With r²SCAN+rVV10, we obtain for C2H8Cl3CuN (P-1) a carbon 2p occupation number per atom of 3.1, an occupied C 2p band centre relative to the VBM of -5.24 eV, a chlorine 3p occupation number per atom of 5.6 and an occupied Cl 3p band centre relative to the VBM of -2.14 eV.
With r²SCAN+rVV10, we obtain for Ba₁₀N₅AtBr₄ (R-3m, No. 166) a bromine 4p occupation number per atom of 5.7 and an occupied Br 4p band centre relative to the VBM of -4.20 eV.
Calculations on Cu₂F₃ (Imm2, No. 44) with r²SCAN+U yield a copper 3d occupation number per atom of 9.5, a mean energy of the filled copper 3d states measured from the Fermi level of -2.98 eV, a fluorine 2p occupation number per atom of 5.7 and a mean energy of the filled fluorine 2p states measured from the Fermi level of -5.99 eV.
With r2SCAN, we obtain for Sc₆InP₂S₃ (C2/m, No. 12) a scandium 3d occupation number per atom of 1.9, a mean energy of the filled scandium 3d states measured from the Fermi level of -3.02 eV, an indium 5s occupation number per atom of 1.3, a mean energy of the filled indium 5s states measured from the Fermi level of -5.78 eV, an indium 5p occupation number per atom of 2.5 and a mean energy of the filled indium 5p states measured from the Fermi level of -1.68 eV.
Calculations on ErCu₄Cd (F-43m, No. 216) with r2SCAN yield an erbium 5d occupation number per atom of 2.7, a mean energy of the filled erbium 5d states measured from the Fermi level of -2.75 eV, a copper 3d occupation number per atom of 9.8, a mean energy of the filled copper 3d states measured from the Fermi level of -3.13 eV, a cadmium 4d occupation number per atom of 9.9 and a mean energy of the filled cadmium 4d states measured from the Fermi level of -9.19 eV.
With r2SCAN, we obtain for Pd₅GaTe (P4/mmm, No. 123) a palladium 4d occupation number per atom of 9.3, a mean energy of the filled palladium 4d states measured from the Fermi level of -3.25 eV, a gallium 4s occupation number per atom of 1.2, a mean energy of the filled gallium 4s states measured from the Fermi level of -7.09 eV, a gallium 4p occupation number per atom of 2.0 and a mean energy of the filled gallium 4p states measured from the Fermi level of -4.22 eV.
Calculations on AgAuTeS₃ (P2₁/m, No. 11) with r2SCAN yield a tellurium 5p occupation number per atom of 3.7, a mean energy of the filled tellurium 5p states measured from the Fermi level of -3.91 eV, a sulfur 3p occupation number per atom of 4.6 and a mean energy of the filled sulfur 3p states measured from the Fermi level of -3.72 eV.
Calculations on Mg4NbPd5 (P4/mmm) with r2SCAN yield a niobium 4d occupation number per atom of 4.2, a mean energy of the filled niobium 4d states measured from the Fermi level of -2.18 eV, a palladium 4d occupation number per atom of 9.5 and a mean energy of the filled palladium 4d states measured from the Fermi level of -3.42 eV.
Calculations on C₇H₅I₂O₂Re (C2/m, No. 12) with r²SCAN+rVV10 yield a rhenium 5d occupation number per atom of 5.6, an occupied Re 5d band centre relative to the VBM of -2.82 eV, a hydrogen 1s occupation number per atom of 0.7, an occupied H 1s band centre relative to the VBM of -6.96 eV, a carbon 2p occupation number per atom of 2.6 and an occupied C 2p band centre relative to the VBM of -5.74 eV.
With r2SCAN, we obtain for MgAu₈Sn₂ (Immm, No. 71) a gold 5d occupation number per atom of 9.7, a mean energy of the filled gold 5d states measured from the Fermi level of -4.70 eV, a tin 5s occupation number per atom of 1.7, a mean energy of the filled tin 5s states measured from the Fermi level of -7.12 eV, a tin 5p occupation number per atom of 2.7 and a mean energy of the filled tin 5p states measured from the Fermi level of -3.91 eV.
Calculations on YAgBi2S5 (Cmc21) with r²SCAN+rVV10 yield a sulfur 3p occupation number per atom of 4.7 and an occupied S 3p band centre relative to the VBM of -2.83 eV.
With r2SCAN, we obtain for Nd4B4O11F2 (C2/c) a fluorine 2p occupation number per atom of 5.6 and an occupied F 2p band centre relative to the VBM of -3.71 eV.
Calculations on NaYSn₂Cl₈ (P2/m, No. 10) with r²SCAN+rVV10 yield an yttrium 4d occupation number per atom of 1.6, a tin 5s occupation number per atom of 2.0, an occupied Sn 5s band centre relative to the VBM of -4.48 eV, a tin 5p occupation number per atom of 1.3, a chlorine 3p occupation number per atom of 5.5 and an occupied Cl 3p band centre relative to the VBM of -2.61 eV.
Calculations on Rb₃Mn₂SnF₉ (P-3m1, No. 164) with r²SCAN+U yield a tin 5p occupation number per atom of 0.7, an occupied Sn 5p band centre relative to the VBM of -5.67 eV, a fluorine 2p occupation number per atom of 5.7 and an occupied F 2p band centre relative to the VBM of -4.64 eV.
With r²SCAN+rVV10, we obtain for C31H26N2O4S2 (P1) a nitrogen 2p occupation number per atom of 3.0, an occupied N 2p band centre relative to the VBM of -5.52 eV, a sulfur 3p occupation number per atom of 3.7 and an occupied S 3p band centre relative to the VBM of -4.19 eV.
With r2SCAN, we obtain for Zn₄AsNBr₂ (I-4, No. 82) a zinc 3d occupation number per atom of 10, an occupied Zn 3d band centre relative to the VBM of -6.07 eV, an arsenic 4s occupation number per atom of 1.8, an occupied As 4s band centre relative to the VBM of -10.08 eV, an arsenic 4p occupation number per atom of 4.6 and an occupied As 4p band centre relative to the VBM of -1.50 eV.
With r2SCAN, we obtain for ZrTi₇Ni₅ (Imm2, No. 44) a zirconium 4d occupation number per atom of 3.3, a mean energy of the filled zirconium 4d states measured from the Fermi level of -1.65 eV, a titanium 3d occupation number per atom of 3.0, a mean energy of the filled titanium 3d states measured from the Fermi level of -1.58 eV, a nickel 3d occupation number per atom of 8.8 and a mean energy of the filled nickel 3d states measured from the Fermi level of -2.48 eV.
Calculations on Sr₂ZnP (Amm2, No. 38) with r²SCAN+rVV10 yield a zinc 3d occupation number per atom of 10, a mean energy of the filled zinc 3d states measured from the Fermi level of -7.51 eV, a phosphorus 3p occupation number per atom of 4.9 and a mean energy of the filled phosphorus 3p states measured from the Fermi level of -2.74 eV.
Calculations on AlCrV₂O₆ (R3, No. 146) with r²SCAN+U yield an aluminum 3p occupation number per atom of 0.6, an occupied Al 3p band centre relative to the VBM of -6.05 eV, a chromium 3d occupation number per atom of 4.1, an occupied Cr 3d band centre relative to the VBM of -3.27 eV, a vanadium 3d occupation number per atom of 3.1 and an occupied V 3d band centre relative to the VBM of -2.48 eV.
Calculations on Ce₂YRu₂ (C2/c, No. 15) with r2SCAN yield a ruthenium 4d occupation number per atom of 7.2 and a mean energy of the filled ruthenium 4d states measured from the Fermi level of -2.56 eV.
Calculations on YbMnGe (Pnma, No. 62) with r2SCAN yield a germanium 4s occupation number per atom of 1.3, a mean energy of the filled germanium 4s states measured from the Fermi level of -8.95 eV, a germanium 4p occupation number per atom of 3.4 and a mean energy of the filled germanium 4p states measured from the Fermi level of -2.65 eV.
Calculations on LaAlTe₃ (Pnma, No. 62) with r²SCAN+rVV10 yield a tellurium 5p occupation number per atom of 4.4 and an occupied Te 5p band centre relative to the VBM of -2.30 eV.
With r2SCAN, we obtain for HoRuGa3 (Pm-3m) a holmium 5d occupation number per atom of 2.4, a mean energy of the filled holmium 5d states measured from the Fermi level of -2.77 eV, a ruthenium 4d occupation number per atom of 7.4, a mean energy of the filled ruthenium 4d states measured from the Fermi level of -2.12 eV, a gallium 4s occupation number per atom of 1.0 and a mean energy of the filled gallium 4s states measured from the Fermi level of -6.68 eV.
With r²SCAN+U, we obtain for CuNiRhO₄ (Imma, No. 74) an oxygen 2p occupation number per atom of 5.0 and a mean energy of the filled oxygen 2p states measured from the Fermi level of -4.26 eV.
With r²SCAN+U, we obtain for monazite-type PuPO₄ a plutonium 6d occupation number per atom of 1.1, an occupied Pu 6d band centre relative to the VBM of -5.65 eV, a plutonium 5f occupation number per atom of 5.2, an occupied Pu 5f band centre relative to the VBM of -0.66 eV, a phosphorus 3p occupation number per atom of 1.0 and an occupied P 3p band centre relative to the VBM of -7.23 eV.
With r2SCAN, we obtain for Ta₅Pd₂ (I4/mmm, No. 139) a tantalum 5d occupation number per atom of 4.0, a mean energy of the filled tantalum 5d states measured from the Fermi level of -2.05 eV, a palladium 4d occupation number per atom of 9.2 and a mean energy of the filled palladium 4d states measured from the Fermi level of -3.68 eV.
With r2SCAN, we obtain for BaRh₂GeAs (I4mm, No. 107) a barium 5p occupation number per atom of 6.0, a mean energy of the filled barium 5p states measured from the Fermi level of -14.29 eV, a rhodium 4d occupation number per atom of 8.3, a mean energy of the filled rhodium 4d states measured from the Fermi level of -3.19 eV, a germanium 4s occupation number per atom of 1.6 and a mean energy of the filled germanium 4s states measured from the Fermi level of -9.05 eV.
Calculations on La₂Pt₃Ga₄Sn (P-4m2, No. 115) with r2SCAN yield a gallium 4s occupation number per atom of 1.1, a mean energy of the filled gallium 4s states measured from the Fermi level of -6.70 eV, a gallium 4p occupation number per atom of 2.1, a mean energy of the filled gallium 4p states measured from the Fermi level of -3.17 eV, a tin 5s occupation number per atom of 1.2 and a mean energy of the filled tin 5s states measured from the Fermi level of -8.00 eV.
Calculations on C14H15N3S (P-1) with r²SCAN+rVV10 yield a sulfur 3p occupation number per atom of 4.4 and an occupied S 3p band centre relative to the VBM of -1.26 eV.
Calculations on ZnSc₂(SeO₃)₄ (Pc, No. 7) with r2SCAN yield an oxygen 2p occupation number per atom of 4.9 and an occupied O 2p band centre relative to the VBM of -2.65 eV.
With r²SCAN+U, we obtain for Ba₃NpF₁₀ (Cmcm, No. 63) a barium 5p occupation number per atom of 5.9, an occupied Ba 5p band centre relative to the VBM of -10.41 eV, a neptunium 6d occupation number per atom of 1.2, an occupied Np 6d band centre relative to the VBM of -4.36 eV, a neptunium 5f occupation number per atom of 3.6 and an occupied Np 5f band centre relative to the VBM of -0.77 eV.
Calculations on Lu₃Pt₄ (R-3, No. 148) with r2SCAN yield a lutetium 5d occupation number per atom of 2.1, a mean energy of the filled lutetium 5d states measured from the Fermi level of -3.36 eV, a lutetium 4f occupation number per atom of 14, a mean energy of the filled lutetium 4f states measured from the Fermi level of -4.76 eV, a platinum 5d occupation number per atom of 9.0 and a mean energy of the filled platinum 5d states measured from the Fermi level of -3.37 eV.